| crystal | symmetry | theory | remark | result |
|---|---|---|---|---|
| EuB2H6 | C2/m | DFT-r2SCAN | - | other spins edge below the valence band top 2.78 eV; other spins edge above the conduction band bottom 0.60 eV |
| amorphous Al36Ge30Zr19La15 oxide | - | r2SCAN+rVV10 | a learned potential made the glass | harmonic heat capacity (500 K) 0.608 J/(g K); harmonic heat capacity (600 K) 0.633 J/(g K) |
| C16H12CoO6 | P21/c | r2SCAN+rVV10 | - | elastic constant (C44) 24.0 GPa; elastic constant (C55) 20.4 GPa; elastic constant (C66) 14.9 GPa; elastic constant (C15) 39.0 GPa; elastic constant (C25) 11.6 GPa; elastic constant (C35) 20.0 GPa |
| Y2BC2(110) surface | I4/mmm | DFT-PBEsol | - | surface energy 1.22 J/m2 |